| Formula | Space group | Theory | Density of states at the Fermi level with spin-orbit coupling [per eV per atom] |
|---|---|---|---|
| NiCrTe4 | C2/m, #12 | r2SCAN+rVV10 | 0.36 |